AsNdPd [P6₃/mmc] was studied in r2SCAN+SOC (remark: The undoped crystal's own electrons and holes change the coefficient by 10 μV/K or more up to 10²⁰ per cm³ at 300 K, up to 10²¹ at 600 K and up to 10²¹ at 900 K, and the second set's often at heavier doping and lower temperature too. Those values, of which some even have their sign reversed, hang on the overlap, and on giving electrons and holes the same relaxation time. r2SCAN can close a real gap. In the DFT code and without spin-orbit coupling, HSE06 gives these bands no gap), where its electrical conductivity per relaxation time σ/τ of the undoped material at 300 K equals 78 ×10¹⁸ per Ω m s, its electrical conductivity per relaxation time σ/τ of the undoped material at 600 K equals 83 ×10¹⁸ per Ω m s and its electrical conductivity per relaxation time σ/τ of the undoped material at 900 K equals 90 ×10¹⁸ per Ω m s.

A random substitutional alloy of C₀.₉₆₇Sn₀.₀₃₃ [Fd3̄m] was studied in DFT-r2SCAN, where its mean nearest-neighbour C–C distance equals 1.57 Å and its mean nearest-neighbor C–Sn bond distance equals 1.93 Å.

Within r2SCAN+rVV10, melt-quenched amorphous aluminum niobium oxide (Al₀.₆₁Nb₀.₃₉O₁.₈₉) (remark: a learned potential made the glass) is found to have a Cahill minimum lattice thermal conductivity at 300 K of 1.2 W/(m K), a high-temperature limit of the Cahill-Pohl minimum thermal conductivity of 1.4 W/(m K), a longitudinal sound velocity of 6.46 km/s and a transverse speed of sound of 3.51 km/s.

Within r2SCAN+SOC, electrons in Cu3VSe2S2 [Cmm2] (remark: The undoped crystal's own electrons and holes change the coefficient by 10 μV/K or more up to 10¹⁹ per cm³ at 900 K, and the second set's often at heavier doping and lower temperature too. Those values, of which some even have their sign reversed, hang on the gap, and on giving electrons and holes the same relaxation time. r2SCAN usually makes a gap too narrow. HSE06 gives these bands a gap of 1.77 eV) is found to have a thermopower S with 1e+18 carriers/cm³ at 300 K of -672 μV/K, a thermopower S with 1e+19 carriers/cm³ at 300 K of -474 μV/K, a thermopower S with 1e+20 carriers/cm³ at 300 K of -280 μV/K and a thermopower S with 1e+21 carriers/cm³ at 300 K of -114 μV/K.

P₅Sb [Cm] (at 600 K) was studied in r2SCAN+rVV10, where its median speed of heat-carrying phonons along the lowest-κ direction equals 0.78 km/s and its median relaxation time of heat-carrying phonons along the lowest-κ direction equals 3.6 ps.

VCo2Zn [P4/mmm] was studied in DFT-r2SCAN, where its magnetic moment equals 0.00 μ_B/atom.

Within DFT-HSE06, monoclinic CoC₂O₄·2H₂O is found to have a calculated minimum direct band gap of 4.09 eV.

Within PET-OMat-S (machine-learned potential), As₅Ga₆P [Cm] (-3% biaxial strain in the (010) plane) is found to have a mean atomic volume of 22.3 A^3/atom.

Within r2SCAN+rVV10, Br₈GeK₆ [R3̄] is found to have an energy above the ground-state hull of 38 meV per atom, a crystal binding energy relative to isolated atoms of 3.10 eV/atom and a ρ_calc of 3.15 g/cm³.

Within DFT-r2SCAN, Ca₅Cu [Pmma] is found to have a ρ_calc of 2.02 g/cm³.

Cd5SSe3Te [R3m] (+2.4% uniaxial strain along [11-20]) was studied in PET-MAD-S 1.6 (machine-learned potential), where its lowest zone-center optical phonon frequency (negative if imaginary) equals 22.59 cm-1.

Within DFT-HSE06, Ca₂N₂Sn [Cmce] is found to have a calculated energy band gap of 0.00 eV.